At the r2SCAN meta-GGA level, Rb2NaGaF6 [Fm-3m] shows an isochoric heat capacity (50 K) of 58 J/(mol K), an isochoric heat capacity (100 K) of 127 J/(mol K), an isochoric heat capacity (200 K) of 194 J/(mol K), an isochoric heat capacity (298 K) of 220 J/(mol K), an isochoric heat capacity (600 K) of 241 J/(mol K) and an isochoric heat capacity (1000 K) of 246 J/(mol K).
At the r2SCAN meta-GGA level, monoclinic AgRu(SO4)2 [No. 12] shows an isochoric heat capacity (50 K) of 46 J/(mol K), an isochoric heat capacity (100 K) of 92 J/(mol K), an isochoric heat capacity (200 K) of 156 J/(mol K), an isochoric heat capacity (298 K) of 198 J/(mol K), an isochoric heat capacity (600 K) of 259 J/(mol K) and an isochoric heat capacity (1000 K) of 282 J/(mol K).